Calculated properties

1. rhombohedral Ca3MgZn8 intermetallic (space group R3m): r²SCAN mean Bader effective charge QB of Ca 1.29 e, mean Bader effective charge QB of Mg 1.43 e, mean Bader effective charge QB of Zn -0.66 e
2. Fe2CoPdN (space group P4/mmm): r²SCAN mean Bader effective charge QB of Fe 0.85 e, mean Bader effective charge QB of Co 0.52 e, mean Bader effective charge QB of Pd -0.72 e, mean Bader effective charge QB of N -1.50 e